Within r²SCAN, Ba1 Cd6 Rb1 Sr1 (Imm2, no. 44) is found to have a total magnetic moment of 0.00 μB per formula unit.
Within BEEF-vdW, Rb5RhSeO2 (P4/mmm) (remark: another spin order may be lower) is found to have a total magnetic moment of 2.00 μB per formula unit.